DFT results

Formula & Functional & Remark & n-type SBH [eV] & p-type SBH [eV] \\
\hline
tetragonal MoO2(100)/chalcopyrite AgAlTe2(103) contact, lattice match 2 & r2SCAN+rVV10 with HSE06 band edges & this method failed a lab check: a barrier's change between two metals on one substrate & 1.56 & 0.403 \\
Zr3Cu4Si2/AlGaSb2(110) & r2SCAN with HSE06 band edges & this method failed its lab check & 0.31 & 0.54 \\